First-principles data

According to HSE06 hybrid DFT, cubic Mo-W-Al compound Mo2WAl in Fm-3m has a mean density of states in a window of roughly ±0.2 eV centred on E_F of 0.634 states/eV per atom, a mean magnitude of the group velocity on the Fermi surface of 4.728 10⁵ m/s, a G_Hill of 77.10 GPa, a Young's modulus (Voigt–Reuss–Hill average) of 209.6 GPa, an elastic modulus C11 of 291.1 GPa and an elastic modulus C12 of 226.5 GPa.